DFT (r2SCAN) run on Li3SmBi2 in P-3m1 finished: interband absorption onset energy = 0.95 eV, solar absorptivity of the opaque material = 56 %, T_lum (film thickness 10 nm) = 32 %, width of the energy range where the principal components of Re ε differ in sign = 0.00 eV, average interband contribution to Im(ε) in the 800–2500 nm range = 5.2
r2SCAN+rVV10 run on Pt2TeS6 in P-31m, No. 162 finished: interband absorption onset energy = 0.54 eV, solar absorptivity of the opaque material = 59 %, T_lum (film thickness 10 nm) = 26 %, width of the energy range where the principal components of Re ε differ in sign = 0.00 eV, average interband contribution to Im(ε) in the 800–2500 nm range = 6.7
DFT (r2SCAN) run on AgBiTeO6 in P-31c, No. 163 finished: interband absorption onset energy = 0.40 eV, solar absorptivity of the opaque material = 83 %, T_lum (film thickness 10 nm) = 87 %, width of the energy range where the principal components of Re ε differ in sign = 0.00 eV, average interband contribution to Im(ε) in the 800–2500 nm range = 3.9